We ran r²SCAN+rVV10 on Rb₃K₂InBr₆ [C2/m] and found that its rigidity modulus is 7.5 GPa, its tensile modulus is 19.7 GPa, its Poisson ratio is 0.31, its density is 3.42 g cm⁻³, its bulk modulus is 17.3 GPa and its A_U is 4.2.
Measurements on CuCl (F-43m) find a shear modulus of 8.9 GPa and a Young's modulus of 24.8 GPa. Measurements on CuCl (nantokite, F-43m) find a density of 4.14 g/cm³ (measured specific gravity). Measurements on CuCl (sphalerite, F-43m) find a bulk modulus of 39.3 GPa. Measurements on CuCl (zincblende, F-43m) find a Poisson's ratio of 0.396 (Hill average from single-crystal stiffnesses, ultrasonic pulse). When SC16 copper monochloride is calculated with r²SCAN, the rigidity modulus is 20.0 GPa, the tensile modulus is 54.5 GPa, the Poisson ratio is 0.36, the density is 4.76 g cm⁻³, the bulk modulus is 65.9 GPa and the A_U is 0.02.
When Sr₂InGe₂ [P4/mbm] is calculated with r²SCAN, the rigidity modulus is 31.7 GPa, the tensile modulus is 76.3 GPa, the Poisson ratio is 0.20, the density is 5.29 g cm⁻³, the bulk modulus is 42.2 GPa and the A_U is 0.77.
We ran r²SCAN on Y₃Ga₃Si [Imm2] and found that its rigidity modulus is 58.8 GPa, its tensile modulus is 142 GPa, its Poisson ratio is 0.21, its density is 5.42 g cm⁻³, its bulk modulus is 79.1 GPa and its A_U is 0.25.
When HfSb₂ (hafnium diantimonide) [Immm] (NM calculation) is calculated with r²SCAN+rVV10, the rigidity modulus is 34.6 GPa and the tensile modulus is 91.2 GPa.
We ran r²SCAN on AlH₂P₃O₁₀ [P2₁/c] and found that its rigidity modulus is 36.2 GPa, its tensile modulus is 84.6 GPa, its Poisson ratio is 0.17, its density is 2.65 g cm⁻³, its bulk modulus is 39.3 GPa and its A_U is 0.82.
We ran r²SCAN+U on CoSbO4 [P-421m] and found that its rigidity modulus is 106 GPa and its tensile modulus is 273 GPa.
When Sn₃Te₄ [C2/m] is calculated with r²SCAN+rVV10, the rigidity modulus is 9.9 GPa, the tensile modulus is 27.1 GPa, the Poisson ratio is 0.37, the density is 6.47 g cm⁻³, the bulk modulus is 32.1 GPa and the A_U is 2.2.
We ran r²SCAN+rVV10 on Ba₃SrNi [Cc] and found that its rigidity modulus is 7.2 GPa, its tensile modulus is 17.9 GPa, its Poisson ratio is 0.23, its density is 3.75 g cm⁻³, its bulk modulus is 11.2 GPa and its A_U is 0.63.
When Ba₂GaAsO [P2₁/m] is calculated with r²SCAN+rVV10, the rigidity modulus is 17.3 GPa, the tensile modulus is 45.8 GPa, the Poisson ratio is 0.32, the density is 5.38 g cm⁻³, the bulk modulus is 38.1 GPa and the A_U is 5.0.
We ran r²SCAN on Cu₃InS₄ [I4̄2m] and found that its rigidity modulus is 21.7 GPa, its tensile modulus is 59.9 GPa, its Poisson ratio is 0.38, its density is 4.70 g cm⁻³, its bulk modulus is 82.2 GPa and its A_U is 1.6.
We ran r²SCAN+rVV10 on P₂S₃ (diphosphorus trisulfide) [P2/c] and found that its rigidity modulus is 11 GPa and its tensile modulus is 27 GPa.
When BaGa₂Si₂As₂ [R3̄m] is calculated with r²SCAN+rVV10, the rigidity modulus is 47 GPa and the tensile modulus is 115 GPa.
We ran r²SCAN on BaAg₆O₄ [Pnna] and found that its rigidity modulus is 12.3 GPa, its tensile modulus is 34.6 GPa, its Poisson ratio is 0.40, its density is 7.30 g cm⁻³, its bulk modulus is 58.9 GPa and its A_U is 0.19.
We ran r²SCAN on TmCo12B6 [R-3m] and found that its rigidity modulus is 114 GPa, its tensile modulus is 292 GPa, its Poisson ratio is 0.28, its density is 8.49 g cm⁻³, its bulk modulus is 218 GPa and its A_U is 0.31.
We ran r²SCAN on AgCu₃F₉ [P2₁/m] and found that its rigidity modulus is 34.7 GPa, its tensile modulus is 89.7 GPa, its Poisson ratio is 0.29, its density is 4.99 g cm⁻³, its bulk modulus is 71.2 GPa and its A_U is 0.55.